Computed values

HISS gives SnPtPd₂ [P4/mmm, no. 123] (biaxially strained by -1.5% in the (001) plane) a lowest ω_opt(Γ) (< 0 if imaginary) of 91.51 cm^-1.
AM05 gives Ni₂PtRu₆ [P3̄m1, no. 164] a near-Fermi-level density of states (DOS, window half-width ≈ 0.2 eV) of 1.272 states/eV per atom.
DFT-r2SCAN predicts that Au₂Lu [I4/mmm, no. 139] has a Lu-5d N(EF) per eV per Lu atom of 0.47, a Lu-4f N(EF) per eV per Lu atom of 0.001 and an Au-5d N(EF) per eV per Au atom of 0.030.
WC predicts that tetragonal CsO₂ [I4/mmm, no. 139] has a near-Fermi-level density of states (DOS, window half-width ≈ 0.2 eV) of 2.238 states/eV per atom, a mean Fermi speed of 1.003 10⁵ m/s, an isotropically averaged Drude plasma energy of 1.874 eV, an intraband plasma frequency ωp (E ∥ ab) of 1.472 eV, an intraband plasma energy for polarisation parallel to the c axis of 2.490 eV and a ρ0λ averaged over transport directions of 13.51 10⁻¹⁶ Ω m².